## Sc4RhAu2Ga [R-3m], at 3 GPa
r²SCAN results
density of states within about 0.2 eV of the Fermi level: 0.580 states/eV per atom

## Sr2Pd4As3Pb [P-4m2]
HSE06 results
density of states within about 0.2 eV of the Fermi level: 0.435 states/eV per atom

## Sc3Ti3In2 [Amm2]
LDA results
density of states within about 0.2 eV of the Fermi level: 1.672 states/eV per atom
largest spin moment on one atom: 0.000 μB

## Sn2TaSe4Te2 [C2/m], -1% biaxial strain in the (001) plane
MS-B86bl results
density of states within about 0.2 eV of the Fermi level: 0.482 states/eV per atom

## TiNiSb [P63mc]
PBEsol results
density of states within about 0.2 eV of the Fermi level: 0.775 states/eV per atom
shear modulus (Hill average): 57.41 GPa
Young's modulus (Hill average): 148.8 GPa
elastic constant C11: 243.5 GPa
elastic constant C12: 120.8 GPa
elastic constant C13: 80.73 GPa

## gamma''-NbNi3 [I4/mmm]
HSE06 results
density of states within about 0.2 eV of the Fermi level: 0.280 states/eV per atom
mean Fermi velocity: 5.938 10⁵ m/s

## Hf2NbSi2Ge [Cmmm], lattice fixed to that of Hf2VSi2Ge
r2SCAN+SOC results
remark: doubtful
density of states within about 0.2 eV of the Fermi level: 0.420 states/eV per atom

## dinickel phosphide (Ni2P) [I4/mcm]
PBEsol results
density of states within about 0.2 eV of the Fermi level: 0.658 states/eV per atom

## Y3Rh2Ag [P4/mmm]
PBEsol results
density of states within about 0.2 eV of the Fermi level: 0.640 states/eV per atom
shear modulus (Hill average): 27.09 GPa
Young's modulus (Hill average): 74.38 GPa
elastic constant C11: 125.1 GPa
elastic constant C12: 95.70 GPa
elastic constant C13: 77.68 GPa

## Ti6P2O [C2/m]
HSE06 results
density of states within about 0.2 eV of the Fermi level: 0.401 states/eV per atom

## MoNi2 [P6/mmm]
HISS results
density of states within about 0.2 eV of the Fermi level: 0.554 states/eV per atom
mean Fermi velocity: 6.322 10⁵ m/s
shear modulus (Hill average): 97.30 GPa
Young's modulus (Hill average): 261.4 GPa
elastic constant C11: 444.6 GPa
elastic constant C12: 240.5 GPa

## vanadium monoselenide (VSe) [P63/mmc], (0001) in-plane biaxial strain of +1%
TASK results
remark: not the ground state
density of states within about 0.2 eV of the Fermi level: 0.238 states/eV per atom
mean Fermi velocity: 1.629 10⁵ m/s
spin polarisation near the Fermi level: 100 %
largest spin moment on one atom: 2.785 μB